{"compound": "hafnium tin boride (Hf2SnB2)", "space_group": "R-3m", "method": "r2SCAN", "mass density [g cm⁻³]": 11.24, "E_coh [eV atom⁻¹]": 6.40, "electronic DOS g(E_F) [per eV per atom]": 0.32}
{"compound": "sodium yttrium oxide (NaYO2)", "space_group": "R-3m", "method": "PBEsol", "B_0 [GPa]": 88}
{"compound": "intermetallic HfIrPd2", "space_group": "P4/mmm", "system": "(0 0 1)-oriented surface", "method": "r2SCAN", "surface energy γ [J/m^2]": 2.24}
{"compound": "ordered HgTe0.75S0.25", "space_group": "P-43m", "method": "LDA", "mean atomic volume [Å³ per atom]": 30.9}